First-principles data

1. ZrNbGaC (P6₃mc, No. 186): r²SCAN-L volume 15.6 Å³/atom
2. Ir₃In₄ (R3̄m, No. 166): r2SCAN volume 18.6 Å³/atom
3. Y₆Cu₆InGe₂ (C2/m, No. 12), at 10 GPa: PBEsol volume 17.7 Å³/atom
4. MgCoZn₂ (I4/mmm, No. 139): r2SCAN volume 13.8 Å³/atom